First-principles data

Crystal  Space group  Case  Functional  Remark  Result
CrPt2Cd  P4/mmm  -1.2% uniaxial strain along [110]  r2SCAN  -  D(E) averaged from about 0.4 eV below to about 0.4 eV above EF 0.664 states/eV per atom; maximum spin magnetic moment on a single atom 2.984 Bohr magnetons; strain energy 1.059 meV per atom; uniaxial tensile stress (negative in compression) -1.879 GPa
Bi2CdCs4  #166  -  r2SCAN shifted to the HSE06 gap + spin-orbit coupling  -  ordinary-ray index of refraction at a wavelength of 589 nm 2.71; index of refraction along c at a wavelength of 589 nm 4.22
CaPd2Sb  #166  -  PBEsol  -  electron-phonon resistivity at 300 K 28.4 μΩ cm
TlAl(SO4)2  P-3m1  (01-12) surface, ending in O over O, S, 2 O, O, TlAl, O and S, from the bulk band edges  r2SCAN  -  surface ionization energy 7.79 eV
BeCaN4Zr2  #63  -  r2SCAN  -  me* 0.38 m_0
Ag5AuF4  #8  -  r2SCAN  signs depend on the cell's orientation  r31^ion -1.68 pm/V; r11^ion -0.63 pm/V; r53^ion -0.56 pm/V; r21^ion 0.89 pm/V; r23^ion -0.60 pm/V; r33^ion 1.43 pm/V
Cs3Pb2Br4Cl3  Imm2  -  r2SCAN shifted to the HSE06 gap + spin-orbit coupling  -  a-axis refractive index at 589 nm 2.05; nb(589 nm) 2.05; index of refraction along c at a wavelength of 589 nm 2.32
B2Co5Sm2  #63  -  r2SCAN  -  Co–B nearest-neighbor distance 2.01 Å; first-neighbor distance r(Co–Co) 2.50 Å; Sm–Co nearest-neighbor distance 2.87 Å
BiHfZr  #107  -  r2SCAN  -  resistivity × MFP, worst axis 25.9 ×10⁻¹⁶ Ω m²
La2SrZn9  #166  -  r2SCAN  -  G-modulus 18.9 GPa; tensile modulus 51.5 GPa; ν 0.36; mass per unit volume 6.71 g/cm3; bulk modulus 61.3 GPa; elastic anisotropy (universal index) 2.0
PS2  #12  -  r2SCAN+D3(BJ)  -  calculated band gap Eg 1.00 eV
ErHoSe4Tl2  #10  -  r2SCAN+rVV10  4f levels left out  distance to the convex hull 0.0 meV per atom; mass per unit volume 7.83 g/cm3; formation energy with SOC -1.569 eV atom⁻¹